{"formula": "monoclinic MoWSiGe3", "sg": "Cm", "xc": "MACE-MPA-0 (machine-learned potential)", "cell volume V [Å³]": 180.0, "number of formula units Z": 2}
{"formula": "orthorhombic magnesium zinc oxide Mg3ZnO4", "sg": "Cmmm", "xc": "GGA-PBEsol", "unit cell volume (16 atoms) [Å³]": 151.0, "volume per atom [Å³]": 9.435}